Calculated properties

ThCr2Si2-type PrNi2As2; r2SCAN; unscreened plasma energy of the conduction electrons: 4.45 eV; lowest principal unscreened plasma frequency: 4.17 eV; first (lowest) plasmon energy: 17.01 eV; plasmonic FOM (−Re ε/Im ε) at 633 nm: 0.19; fraction of incident sunlight absorbed by an opaque specimen: 45 %; visible light transmittance of a 10 nm film: 36 %
YZrNi8B2 [#191]; r2SCAN; unscreened plasma energy of the conduction electrons: 3.41 eV; lowest principal unscreened plasma frequency: 2.67 eV; first (lowest) plasmon energy: 8.88 eV; plasmonic FOM (−Re ε/Im ε) at 633 nm: 0.26; fraction of incident sunlight absorbed by an opaque specimen: 35 %; visible light transmittance of a 10 nm film: 20 %
SrCa4InAl5 [#187]; r2SCAN; unscreened plasma energy of the conduction electrons: 2.77 eV; lowest principal unscreened plasma frequency: 2.69 eV; first (lowest) plasmon energy: 11.71 eV; plasmonic FOM (−Re ε/Im ε) at 633 nm: 0.07; fraction of incident sunlight absorbed by an opaque specimen: 42 %; visible light transmittance of a 10 nm film: 26 %
Pd8AuBi2 [#12]; r2SCAN; unscreened plasma energy of the conduction electrons: 3.66 eV; lowest principal unscreened plasma frequency: 3.24 eV; plasmonic FOM (−Re ε/Im ε) at 633 nm: 0.35; fraction of incident sunlight absorbed by an opaque specimen: 35 %; visible light transmittance of a 10 nm film: 23 %; width of the hyperbolic region: 0.00 eV
Y3ZnIn3Ge2 [#189]; r2SCAN; unscreened plasma energy of the conduction electrons: 2.69 eV; first (lowest) plasmon energy: 13.63 eV; fraction of incident sunlight absorbed by an opaque specimen: 41 %; visible light transmittance of a 10 nm film: 17 %; width of the hyperbolic region: 0.00 eV; average interband ε₂ between 800 and 2500 nm: 38
Hf2PdGa [Amm2]; r2SCAN; unscreened plasma energy of the conduction electrons: 3.86 eV; lowest principal unscreened plasma frequency: 2.92 eV; first (lowest) plasmon energy: 14.67 eV; fraction of incident sunlight absorbed by an opaque specimen: 44 %; visible light transmittance of a 10 nm film: 29 %; width of the hyperbolic region: 0.00 eV
La2MgPt3Ge4 [#115]; r2SCAN; unscreened plasma energy of the conduction electrons: 4.50 eV; lowest principal unscreened plasma frequency: 2.98 eV; first (lowest) plasmon energy: 13.83 eV; fraction of incident sunlight absorbed by an opaque specimen: 46 %; visible light transmittance of a 10 nm film: 33 %; width of the hyperbolic region: 0.00 eV
Ba2Zn4Ge3Si [#115]; r2SCAN; unscreened plasma energy of the conduction electrons: 4.68 eV; lowest principal unscreened plasma frequency: 2.01 eV; first (lowest) plasmon energy: 12.32 eV; fraction of incident sunlight absorbed by an opaque specimen: 45 %; visible light transmittance of a 10 nm film: 21 %; width of the hyperbolic region: 0.38 eV
LaNiPdGa2 [#129]; r2SCAN; unscreened plasma energy of the conduction electrons: 4.04 eV; lowest principal unscreened plasma frequency: 2.82 eV; first (lowest) plasmon energy: 12.85 eV; plasmonic FOM (−Re ε/Im ε) at 633 nm: 0.38; fraction of incident sunlight absorbed by an opaque specimen: 37 %; visible light transmittance of a 10 nm film: 32 %
BaRh2In2 [C2/m]; r2SCAN; unscreened plasma energy of the conduction electrons: 2.77 eV; lowest principal unscreened plasma frequency: 2.36 eV; first (lowest) plasmon energy: 10.15 eV; plasmonic FOM (−Re ε/Im ε) at 633 nm: 0.28; fraction of incident sunlight absorbed by an opaque specimen: 40 %; visible light transmittance of a 10 nm film: 27 %
Sc2ZrPd5 [#55]; r2SCAN; unscreened plasma energy of the conduction electrons: 3.57 eV; lowest principal unscreened plasma frequency: 3.34 eV; first (lowest) plasmon energy: 10.18 eV; plasmonic FOM (−Re ε/Im ε) at 633 nm: 0.01; fraction of incident sunlight absorbed by an opaque specimen: 44 %; visible light transmittance of a 10 nm film: 29 %
Sb5Se [#44]; r2SCAN+rVV10; unscreened plasma energy of the conduction electrons: 5.73 eV; lowest principal unscreened plasma frequency: 2.57 eV; first (lowest) plasmon energy: 16.32 eV; plasmonic FOM (−Re ε/Im ε) at 633 nm: 1.1; fraction of incident sunlight absorbed by an opaque specimen: 21 %; visible light transmittance of a 10 nm film: 16 %